First-principles data

r²SCAN run on monoclinic Cu2CdGeSe3S (space group Cm, no. 8) finished: large-polaron binding energy for holes = 9 meV, electron polaron binding energy (Fröhlich model) = 3 meV
r²SCAN run on orthorhombic Cu2SiS3 (space group Cmc21, no. 36) finished: large-polaron binding energy for holes = 18 meV, electron polaron binding energy (Fröhlich model) = 15 meV
r²SCAN run on half-Heusler TiPtSn finished: large-polaron binding energy for holes = 10 meV, electron polaron binding energy (Fröhlich model) = 7 meV